{"compound": "RbCd(CO3)F", "space_group": "#188", "system": "holes in the valence band", "method": "r2SCAN+SOC", "remark": "The holes are so heavy that they may hop rather than move in bands, which the calculation assumes", "thermopower at 900 K for a doping level of 1e+18 cm⁻³ [uV/K]": 889, "thermopower at 900 K for a doping level of 1e+19 cm⁻³ [uV/K]": 691, "thermopower at 900 K for a doping level of 1e+20 cm⁻³ [uV/K]": 492, "thermopower at 900 K for a doping level of 1e+21 cm⁻³ [uV/K]": 291}
{"compound": "Ge3As2Te6", "space_group": "#160", "system": "n-type conduction", "method": "HSE06+SOC", "thermopower at 900 K for a doping level of 1e+18 cm⁻³ [uV/K]": 22}
{"compound": "HgGa4As4Se", "space_group": "#160", "system": "n-type conduction", "method": "HSE06+SOC", "thermopower at 900 K for a doping level of 1e+18 cm⁻³ [uV/K]": -294, "thermopower at 900 K for a doping level of 1e+19 cm⁻³ [uV/K]": -133}
{"compound": "HfSe2 (hafnium diselenide)", "space_group": "#166", "system": "n-type conduction", "method": "HSE06+SOC", "thermopower at 900 K for a doping level of 1e+18 cm⁻³ [uV/K]": -435, "thermopower at 900 K for a doping level of 1e+19 cm⁻³ [uV/K]": -473, "thermopower at 900 K for a doping level of 1e+20 cm⁻³ [uV/K]": -283, "thermopower at 900 K for a doping level of 1e+21 cm⁻³ [uV/K]": -117}
{"compound": "Sr2(CN2)Cl2", "space_group": "#12", "system": "holes in the valence band", "method": "HSE06+SOC", "thermopower at 900 K for a doping level of 1e+18 cm⁻³ [uV/K]": 853, "thermopower at 900 K for a doping level of 1e+19 cm⁻³ [uV/K]": 655, "thermopower at 900 K for a doping level of 1e+20 cm⁻³ [uV/K]": 456, "thermopower at 900 K for a doping level of 1e+21 cm⁻³ [uV/K]": 258}
{"compound": "La4N2S3", "space_group": "#58", "system": "holes in the valence band", "method": "HSE06+SOC", "thermopower at 900 K for a doping level of 1e+18 cm⁻³ [uV/K]": 681, "thermopower at 900 K for a doping level of 1e+19 cm⁻³ [uV/K]": 483, "thermopower at 900 K for a doping level of 1e+20 cm⁻³ [uV/K]": 286, "thermopower at 900 K for a doping level of 1e+21 cm⁻³ [uV/K]": 113}
{"compound": "SmBi2O4Cl", "space_group": "#123", "system": "n-type conduction", "method": "r2SCAN+SOC", "thermopower at 900 K for a doping level of 1e+18 cm⁻³ [uV/K]": -499, "thermopower at 900 K for a doping level of 1e+19 cm⁻³ [uV/K]": -304, "thermopower at 900 K for a doping level of 1e+20 cm⁻³ [uV/K]": -131}
{"compound": "Na2AgSb", "space_group": "Cmcm", "system": "electrons", "method": "r2SCAN+SOC", "remark": "The undoped crystal's own electrons and holes change the coefficient by 10 μV/K or more up to 10¹⁸ per cm³ at 900 K, and the second set's often at heavier doping and lower temperature too. Those values hang on the gap, and on giving electrons and holes the same relaxation time. r2SCAN usually makes a gap too narrow. HSE06 gives these bands a gap of 0.99 eV", "thermopower at 900 K for a doping level of 1e+18 cm⁻³ [uV/K]": -477, "thermopower at 900 K for a doping level of 1e+19 cm⁻³ [uV/K]": -419, "thermopower at 900 K for a doping level of 1e+20 cm⁻³ [uV/K]": -233, "thermopower at 900 K for a doping level of 1e+21 cm⁻³ [uV/K]": -88}
{"compound": "C2H10Li2N2O8S2", "space_group": "C2/c", "system": "holes", "method": "HSE06+SOC", "remark": "The holes are so heavy that they may hop rather than move in bands, which the calculation assumes", "thermopower at 900 K for a doping level of 1e+18 cm⁻³ [uV/K]": 913, "thermopower at 900 K for a doping level of 1e+19 cm⁻³ [uV/K]": 715, "thermopower at 900 K for a doping level of 1e+20 cm⁻³ [uV/K]": 517, "thermopower at 900 K for a doping level of 1e+21 cm⁻³ [uV/K]": 318}
{"compound": "BaSrTa2O7", "space_group": "#71", "system": "n-type conduction", "method": "r2SCAN+SOC", "thermopower at 900 K for a doping level of 1e+18 cm⁻³ [uV/K]": -616, "thermopower at 900 K for a doping level of 1e+19 cm⁻³ [uV/K]": -418, "thermopower at 900 K for a doping level of 1e+20 cm⁻³ [uV/K]": -225, "thermopower at 900 K for a doping level of 1e+21 cm⁻³ [uV/K]": -62}
{"compound": "SrAg4Sb2", "space_group": "#166", "system": "n-type conduction", "method": "HSE06+SOC", "thermopower at 900 K for a doping level of 1e+18 cm⁻³ [uV/K]": -34, "thermopower at 900 K for a doping level of 1e+19 cm⁻³ [uV/K]": -35, "thermopower at 900 K for a doping level of 1e+20 cm⁻³ [uV/K]": -37, "thermopower at 900 K for a doping level of 1e+21 cm⁻³ [uV/K]": -43}
{"compound": "Ag2Cu2TiS4", "space_group": "I-42m", "system": "electrons", "method": "HSE06+SOC", "thermopower at 900 K for a doping level of 1e+18 cm⁻³ [uV/K]": -788, "thermopower at 900 K for a doping level of 1e+19 cm⁻³ [uV/K]": -590, "thermopower at 900 K for a doping level of 1e+20 cm⁻³ [uV/K]": -393, "thermopower at 900 K for a doping level of 1e+21 cm⁻³ [uV/K]": -206}
{"compound": "ScAuGe", "space_group": "#186", "system": "holes in the valence band", "method": "r2SCAN+SOC", "remark": "The undoped crystal's own electrons and holes change the coefficient by 10 μV/K or more up to 10²⁰ per cm³ at 300 K, up to 10²⁰ at 600 K and up to 10²⁰ at 900 K, and the second set's often at heavier doping and lower temperature too. Those values, of which some even have their sign reversed, hang on the overlap, and on giving electrons and holes the same relaxation time. r2SCAN can close a real gap. HSE06 gives these bands no gap", "thermopower at 900 K for a doping level of 1e+18 cm⁻³ [uV/K]": 13, "thermopower at 900 K for a doping level of 1e+19 cm⁻³ [uV/K]": 13, "thermopower at 900 K for a doping level of 1e+20 cm⁻³ [uV/K]": 18, "thermopower at 900 K for a doping level of 1e+21 cm⁻³ [uV/K]": 49}
{"compound": "Ca(HF2)2 (calcium hydrogen difluoride)", "space_group": "#70", "system": "n-type conduction", "method": "r2SCAN+SOC", "thermopower at 900 K for a doping level of 1e+18 cm⁻³ [uV/K]": -566, "thermopower at 900 K for a doping level of 1e+19 cm⁻³ [uV/K]": -369, "thermopower at 900 K for a doping level of 1e+20 cm⁻³ [uV/K]": -182}
{"compound": "RbPO3", "space_group": "P21/c", "system": "holes", "method": "r2SCAN+SOC", "remark": "The holes are so heavy that they may hop rather than move in bands, which the calculation assumes", "thermopower at 900 K for a doping level of 1e+18 cm⁻³ [uV/K]": 846, "thermopower at 900 K for a doping level of 1e+19 cm⁻³ [uV/K]": 648, "thermopower at 900 K for a doping level of 1e+20 cm⁻³ [uV/K]": 449, "thermopower at 900 K for a doping level of 1e+21 cm⁻³ [uV/K]": 250}
{"compound": "GaSiTe", "space_group": "#166", "system": "holes in the valence band", "method": "HSE06+SOC", "thermopower at 900 K for a doping level of 1e+18 cm⁻³ [uV/K]": 504, "thermopower at 900 K for a doping level of 1e+19 cm⁻³ [uV/K]": 315, "thermopower at 900 K for a doping level of 1e+20 cm⁻³ [uV/K]": 142}